## monoclinic YBiSe<sub>3</sub> in P2<sub>1</sub>/m
r²SCAN+rVV10 results
calculated least direct gap slope with log volume: -0.52 eV
hydrostatic bulk modulus: 32.6 GPa

## Nb3O7F in Cm
r²SCAN results
calculated least direct gap slope with log volume: -1.26 eV
hydrostatic bulk modulus: 173 GPa

## rhombohedral CeZnPO in R-3m
r²SCAN results
calculated least direct gap slope with log volume: 2.42 eV
log moment slope with log volume: 0.32
hydrostatic bulk modulus: 97.6 GPa

## Cu2ZnB2O6 in P21/c
r²SCAN results
calculated least direct gap slope with log volume: 0.40 eV
log moment slope with log volume: 0.15
hydrostatic bulk modulus: 39.4 GPa